Within DFT-r2SCAN, CaNiSb [Pnma] is found to have a shear modulus of 45.0 GPa, a Young's modulus of 113 GPa, a transverse contraction ratio of 0.25, a ρ of 5.93 g/cc, a K of 76.2 GPa and an A_U of 0.18. Within r²SCAN+U+rVV10, NaScVBr6 [P-31c] is found to have a V magnetic moment of 2.58 μ_B. Mg2Rh3In [P4/mmm] was studied in DFT-r2SCAN, where its plasma frequency equals 5.92 eV, its RMS Fermi velocity equals 7.31 ×10⁵ m/s, its product of resistivity and mean free path equals 10.6 ×10⁻¹⁶ Ω m², its smallest principal plasma frequency equals 5.45 eV, its largest principal plasma frequency equals 6.14 eV and its ρλ product along the best axis equals 9.67 ×10⁻¹⁶ Ω m². monoclinic K2(H2O2)(C2O4) [C2/c] was studied in DFT-r2SCAN, where its E_form equals -1.3 eV atom⁻¹. hexagonal RhSn [P6_3/mmc] was studied in DFT-r2SCAN, where its ε_2 at 0.5 eV excluding the intraband (Drude) term equals 6.5, its ε_2 at 0.75 eV excluding the intraband (Drude) term equals 7.0, its ε_2 at 1 eV excluding the intraband (Drude) term equals 17, its ε_2 at 1.25 eV excluding the intraband (Drude) term equals 34, its ε_2 at 1.5 eV excluding the intraband (Drude) term equals 25 and its ε_2 at 2 eV excluding the intraband (Drude) term equals 12. orthorhombic CdSe4TeZn4 [Imm2] was studied in Stillinger-Weber (force field), where its lowest q = 0 optical phonon frequency ν_opt (minus sign if imaginary) equals 50.07 1/cm. monoclinic CuSb3Sn2 [Cc] was studied in r²SCAN+rVV10, where its elastic stiffness constant C11 equals 89.3 GPa, its elastic stiffness constant C12 equals 34.6 GPa, its elastic stiffness constant C13 equals 30.9 GPa, its elastic stiffness constant C22 equals 89.1 GPa, its elastic stiffness constant C23 equals 31.5 GPa and its elastic stiffness constant C33 equals 93.9 GPa. orthorhombic GePdTi [Pnma] was studied in HSE06 + SOC, where its intrinsic charge-carrier density (n_i, 300 K) equals 6.5e+19 per cm³, its intrinsic charge-carrier density (n_i, 600 K) equals 1.6e+20 per cm³ and its intrinsic charge-carrier density (n_i, 900 K) equals 3.3e+20 per cm³. BiCu2O4 [I41/a] was studied in DFT-r2SCAN, where its vibrational free energy F_vib at T = 50 K equals 58 meV/atom, its vibrational free energy F_vib at T = 100 K equals 56 meV/atom, its vibrational free energy F_vib at T = 200 K equals 44 meV/atom, its vibrational free energy F_vib at T = 298 K equals 25 meV/atom, its vibrational free energy F_vib at T = 600 K equals -72 meV/atom and its vibrational free energy F_vib at T = 1000 K equals -258 meV/atom. Within r²SCAN+SOC, cubic NbPt3 [Pm-3m] (+1.5% uniaxial strain along [001]) is found to have a near-Fermi-level density of states (DOS, window half-width ≈ 0.2 eV) of 1.300 states/eV per atom, a Fermi velocity averaged over the Fermi surface of 2.343 10⁵ m/s, a ΔE vs. the undeformed cell of 2.045 meV/atom and a uniaxial tensile stress (negative in compression) of 2.853 GPa. Si0.75Ge0.25/Si0.53125Ge0.46875 on Si0.75Ge0.25(001) was studied in HSE06 + SOC, where its valence band lineup (Si0.75Ge0.25 measured from Si0.53125Ge0.46875) equals -0.221 eV, its calculated band gap E_g of Si0.75Ge0.25 equals 1.02 eV and its calculated band gap E_g of Si0.53125Ge0.46875 equals 0.920 eV. zinc-blende MgSe [F-43m] was studied in HSE06+D3, where its magnetic moment per atom equals 0.0 μB per atom. Within r²SCAN+rVV10, tetragonal Ba5S4Te [I4/m] is found to have an E_form of -2.3 eV atom⁻¹. Within DFT-r2SCAN, orthorhombic Au2Cu3Mn [Fddd] is found to have a V_zz at the Mn nucleus of 1.73 ×10²¹ V/m², an asymmetry parameter η of the Mn EFG tensor of 0.52, a modulus of the manganese nuclear quadrupole coupling e²Qq/h of 13.8 MHz and a highest Mn NQR frequency of 3.94 MHz. Within r²SCAN with HSE06 band edges, Ni on Ti's site in CaTi2O5 [Pbam] (site 4h at 0.12 0.64 0.5) (remark: further charges may be stable) is found to have a ZPL (h⁺ capture at q = -2) of 2.66 eV, a d_FC (hole capture, initial charge state -2) of 0.96 eV, an average phonon energy ⟨ħω⟩ for hole trapping at a defect of charge -2 of 66 meV, a lower bound on the Huang–Rhys factor S for hole capture in charge state -2 of 14.5, a classical hole capture barrier (q = -2) of 0.75 eV and an emission maximum assuming radiative hole capture by a center of charge -2 of 1.70 eV. A Sb self-interstitial in schafarzikite-type MgO4Sb2 was studied in DFT-HSE06 (remark: further charges may be stable), where its transition level (+/3+) above E_v equals 1.84 eV, its transition level (+/3+) below E_c equals 1.59 eV, its donor level (0/+) above E_v equals 2.20 eV, its donor level (0/+) below E_c equals 1.23 eV, its acceptor level (-/0) above E_v equals 2.65 eV and its acceptor level (-/0) below E_c equals 0.77 eV.